DFT results

When hexagonal SnZnS₂ (P6̄m2) is calculated with r2SCAN+rVV10, the unit-cell volume is 217.9 Å³ and the number of formula units Z is 2.

When tetragonal MgScRh (I4mm) is calculated with PET-OMat-S (machine-learned potential), the unit-cell volume (Z = 2) is 111.8 Å³.

We ran GGA-PBEsol on monoclinic MgCdHg₄P₄ (C2/m) and found that its unit-cell volume is 419.7 Å³ and its number of formula units Z is 2.

When rhombohedral Sc₃C (R3̄c) is calculated with r²SCAN, the unit-cell volume (hexagonal axes, 24 atoms) is 459.8 Å³.

We ran r²SCAN on tetragonal NbVNi₁₄ (P4/mmm) and found that its unit-cell volume (16 atoms) is 176.2 Å³ and its volume per atom is 11.01 Å³.

We ran r2SCAN+D4 on trigonal Bi₃SeS₂I₃ (P31m) and found that its unit-cell volume is 305.2 Å³ and its number of atoms in the cell is 9.

When hexagonal CrH is calculated with optB86b-vdW, the unit-cell volume (4 atoms) is 26.48 Å³ and the volume per atom is 6.620 Å³.

We ran GGA-PBEsol on Np2Ni2In (P4/mbm) (remark: not the ground state) and found that its unit-cell volume is 183.8 Å³, its number of formula units Z is 2 and its volume per atom is 18.38 Å³.

We ran HISS on orthorhombic YTi₂Ir₂ (Fmmm) and found that its unit-cell volume is 379.5 Å³ and its number of atoms in the cell is 20.

When rhombohedral SbI₃ is calculated with rev-vdW-DF2, the unit-cell volume (hexagonal axes) is 998.4 Å³, the number of formula units Z is 6 and the volume per atom is 41.60 Å³.

We ran r²SCAN on orthorhombic Ni₅Ga₆ (Immm) and found that its unit-cell volume (Z = 2) is 277.6 Å³ and its volume per atom is 12.62 Å³.

When Hf2Ti2NbN5 (R3m) is calculated with GGA-PBE, the unit-cell volume (hexagonal axes, Z = 3) is 320.6 Å³.

We ran r2SCAN+rVV10 on LiHfPtTl (F-43m) and found that its unit-cell volume is 273.7 Å³, its number of formula units Z is 4 and its volume per atom is 17.11 Å³.

When orthorhombic TaAlRu₃ (Cmcm) is calculated with r²SCAN, the unit-cell volume is 288.8 Å³ and the number of formula units Z is 4.

When Ti3ReS4Se4 (P-6m2) is calculated with PBE+D3(BJ), the unit-cell volume is 232.5 Å³ and the number of atoms in the cell is 12.

We ran GGA-PBEsol on tetragonal PuOs₂Sn₂ (I4/mmm) and found that its unit-cell volume is 208.6 Å³, its number of atoms in the cell is 10 and its volume per atom is 20.86 Å³.